AlCu<sub>3</sub>Se<sub>4</sub> [No. 121] by r2SCAN → average volume of copper atoms by Bader partitioning 14.5 Å³, average volume of aluminum atoms by Bader partitioning 6.5 Å³, average volume of selenium atoms by Bader partitioning 29.4 Å³
VAlLa<sub>3</sub>Se<sub>7</sub> [No. 173] by r2SCAN with spin–orbit coupling → magnetocrystalline anisotropy K -0.044 MJ/m³, MAE -0.084 meV per magnetic atom
Al<sub>2</sub>Ga<sub>2</sub>BAs<sub>5</sub> [No. 160], [0001] axis strained uniaxially by -3.6% by r2SCAN → strain-induced change in total energy 14.28 meV per atom, σ<sub>uniaxial</sub> (tensile > 0) -6.005 GPa
SmSbTe [No. 129] by r2SCAN+rVV10 → shortest Sb–Sb bond length 3.03 Å, closest Sm–Te contact distance 3.18 Å
AlBAs2 [P-4m2], -0.75% biaxial strain in the (001) plane by HSE06 → lowest optical phonon frequency at Γ (imaginary shown as negative) 80.55 cm⁻¹
C<sub>11</sub>H<sub>10</sub>BrN<sub>3</sub>O [No. 2] by r2SCAN+rVV10 → volume per atom 10 Å³ per atom
Mn5Fe2 [C2/c], (110) surface by r2SCAN → specific surface energy 1.9 J/m2
Pt<sub>2</sub>CoCr [No. 123], (001)-plane biaxial strain: +1.5% by MGGAC → calculated energy band gap 0.0 eV
Cr3Ir7 [C2/m] by r2SCAN → maximum integrated spin magnetization within an atomic sphere 2.54 Bohr magnetons
ScMg<sub>2</sub>SbO<sub>6</sub> [No. 146] by LAK → volume per atom 11 Å³ per atom
Zn<sub>2</sub>Ag<sub>4</sub>Ca [No. 139] by r2SCAN → CIELAB lightness L* 89, colour parameter a* -1, colour coordinate b* 4, chroma in the CIE L*a*b* colour space 4
Fe<sub>5</sub>MnW<sub>2</sub>B<sub>2</sub> [No. 127] by r2SCAN → resistivity–mean free path product along the worst axis 19.3 ×10⁻¹⁶ Ω m², charge-current spin polarization P<sub>j</sub> -10 %